First-principles data

Within DFT-r2SCAN, B1 scandium monoselenide is found to have an α²F-weighted log-average phonon energy from r2SCAN of 8.0 meV, a λL (clean limit, r2SCAN) of 51 nm, a r2SCAN superconducting coherence length in the clean limit of 31 nm, a Fermi-surface variation of the superconducting energy gap Δ calculated with r2SCAN of 62 % and a Jd (clean limit) of 123 MA/cm².